Simulation summary

HfSb2Zr3 (P-4m2, tetragonal) was studied in DFT (r2SCAN), where its rigidity modulus equals 31.9 GPa, its Young's modulus equals 87.7 GPa, its lateral contraction ratio ν equals 0.37, its crystal density equals 8.57 g cm⁻³, its bulk modulus equals 117 GPa and its AU equals 3.7.

Within DFT (r2SCAN), CaNiBN (P4/nmm) is found to have a rigidity modulus of 81.1 GPa, a Young's modulus of 204 GPa, a lateral contraction ratio ν of 0.26, a crystal density of 4.40 g cm⁻³, a bulk modulus of 139 GPa and an AU of 0.26. In the lab, CaNiBN (P4/nmm) shows a density of 4.309 g/cm³ (tetragonal, from X-ray cell).

CdCl2 (R-3m) was studied in r2SCAN+rVV10, where its rigidity modulus equals 12 GPa and its Young's modulus equals 30 GPa.

Ca2Ge4MnNi3 (P-4m2, tetragonal) was studied in DFT (r2SCAN), where its rigidity modulus equals 45.9 GPa, its Young's modulus equals 119 GPa, its lateral contraction ratio ν equals 0.29, its crystal density equals 6.00 g cm⁻³, its bulk modulus equals 95.4 GPa and its AU equals 0.28.

Within DFT (r2SCAN), MoO3 (R3m, rhombohedral) is found to have a rigidity modulus of 27 GPa and a Young's modulus of 74 GPa.

Within r2SCAN+U, Ba2TaVO6 (I4/mmm) is found to have a rigidity modulus of 103 GPa, a Young's modulus of 257 GPa, a lateral contraction ratio ν of 0.24, a crystal density of 7.52 g cm⁻³, a bulk modulus of 167 GPa and an AU of 0.05.

Within r2SCAN+rVV10, Sb2F7 (P21/m) is found to have a rigidity modulus of 12.8 GPa, a Young's modulus of 33.0 GPa, a lateral contraction ratio ν of 0.29, a crystal density of 4.70 g cm⁻³, a bulk modulus of 25.6 GPa and an AU of 2.2.

Within r2SCAN+rVV10, C4H20MnN4Te2 (C2/c, monoclinic) is found to have a rigidity modulus of 5.2 GPa, a Young's modulus of 13.9 GPa, a lateral contraction ratio ν of 0.33, a crystal density of 2.37 g cm⁻³, a bulk modulus of 13.6 GPa and an AU of 5.9.

Within DFT (r2SCAN), W3P (I-42m) is found to have a rigidity modulus of 116 GPa and a Young's modulus of 309 GPa.

AgAlSiTe4 (I-4, tetragonal) was studied in r2SCAN+rVV10, where its rigidity modulus equals 19.1 GPa, its Young's modulus equals 48.6 GPa, its lateral contraction ratio ν equals 0.27, its crystal density equals 5.26 g cm⁻³, its bulk modulus equals 35.0 GPa and its AU equals 0.96.

Within DFT (r2SCAN), Hf3SnN2 (P63/mmc) is found to have a rigidity modulus of 112 GPa and a Young's modulus of 280 GPa.

Within DFT (r2SCAN), HfTi5N4 (C2/m) is found to have a rigidity modulus of 126 GPa and a Young's modulus of 315 GPa.

Within DFT (r2SCAN), Hf2NbSn (P4/mmm, tetragonal) is found to have a rigidity modulus of 59.5 GPa, a Young's modulus of 155 GPa, a lateral contraction ratio ν of 0.31, a crystal density of 11.6 g cm⁻³, a bulk modulus of 133 GPa and an AU of 0.95.

AgSn3Zr5 (P6_3/mcm, hexagonal) was studied in DFT (r2SCAN), where its rigidity modulus equals 58.7 GPa, its Young's modulus equals 151 GPa, its lateral contraction ratio ν equals 0.28, its crystal density equals 7.81 g cm⁻³, its bulk modulus equals 115 GPa and its AU equals 0.21.

BaHLuO2 (P4/mmm, tetragonal) was studied in DFT (r2SCAN), where its rigidity modulus equals 69 GPa and its Young's modulus equals 169 GPa.

AgAu2Sc (Pmmn, orthorhombic) was studied in DFT (r2SCAN), where its rigidity modulus equals 35.9 GPa, its Young's modulus equals 98.0 GPa, its lateral contraction ratio ν equals 0.36, its crystal density equals 12.6 g cm⁻³, its bulk modulus equals 117 GPa and its AU equals 0.94.